First-principles data

Formula, Symmetry, Case, Functional, Result
ZrP2O6F2, P-3m1, electrons, HSE06 + SOC, thermopower at 300 K for a doping level of 1e+18 cm⁻³ -564 μV K⁻¹; thermopower at 300 K for a doping level of 1e+19 cm⁻³ -367 μV K⁻¹; thermopower at 300 K for a doping level of 1e+20 cm⁻³ -183 μV K⁻¹; thermopower at 300 K for a doping level of 1e+21 cm⁻³ -40 μV K⁻¹
Mg2ZnMnO4, I-42m, at 600 K, r2SCAN+U, lattice thermal conductivity (kL) 16 W/mK; lattice contribution to thermal conductivity in the isotopically pure limit 17 W/mK; lattice thermal conductivity κL for 100 nm grains 11 W/mK; thermal diffusivity α (lattice only) 5.2 mm²/s; CV per unit volume 3.16 MJ/(m³ K); heat-capacity-weighted mean anharmonic linewidth relative to frequency (%) 2.0